First-principles data

formula  space group  case  method  result
tetragonal silver lanthanum molybdate  I-4  electrons  r2SCAN with spin–orbit coupling  thermoelectric power at 600 K and a carrier density of 1e+18 cm⁻³ -700 μV K⁻¹; thermoelectric power at 600 K and a carrier density of 1e+19 cm⁻³ -501 μV K⁻¹; thermoelectric power at 600 K and a carrier density of 1e+20 cm⁻³ -304 μV K⁻¹; thermoelectric power at 600 K and a carrier density of 1e+21 cm⁻³ -115 μV K⁻¹
TiPdGe on ZnO(10-10)  -  -  r²SCAN  specific interfacial energy 0.07 J m-2
triclinic C12H12N2Te2  P-1  -  HSE06+D3(BJ)  CBM effective mass 1.18 m_0
tetragonal SrLaBi  I4/mmm  -  r2SCAN+rVV10  Fermi-level density of states g(EF) in the presence of SOC 0.67 per eV per atom